Calculated properties

r²SCAN+rVV10 run on C2H6MnO6P2 (P-1) finished: elastic constant (C24) = -5.4 GPa, elastic constant (C25) = -3.8 GPa, elastic constant (C26) = -12.2 GPa, elastic constant (C34) = -13.8 GPa, elastic constant (C35) = -16.3 GPa, elastic constant (C36) = 8.3 GPa
r²SCAN + SOC run on ordered ZnTe₀.₂Se₀.₈ (R3m) (remark: The undoped crystal's own electrons and holes change the coefficient by 10 μV/K or more up to 10¹⁸ per cm³ at 900 K, and the second set's often at heavier doping and lower temperature too. Those values hang on the gap, and on giving electrons and holes the same relaxation time. r2SCAN usually makes a gap too narrow. HSE06 gives these bands a gap of 1.17 eV) finished: undoped Seebeck coefficient (600 K) = -311 μV/K, undoped Seebeck coefficient (900 K) = -239 μV/K
HSE06 run on CaBiO(CO3)F (Pcca) finished: calculated least direct gap = 4.04 eV, calculated band gap with spin-orbit coupling = 3.61 eV, calculated least direct gap with spin-orbit coupling = 3.61 eV
r²SCAN run on ScMgIr (P-62m) finished: resistivity times mean free path along worst axis = 19.6 ×10⁻¹⁶ Ω m²